Calculated properties

Fe2Co2Al in R-3m, #166; r²SCAN (remark: metallic, and in good metals electrons carry most of the heat); ratio of bulk to shear moduli (K/G) 1.65; speed of longitudinal sound waves 6.58 km s⁻¹; transverse sound velocity 3.81 km s⁻¹; average sound velocity 4.23 km s⁻¹; Debye temperature θ_D 556 K; lower limit of lattice thermal conductivity 1.5 W m-1 K-1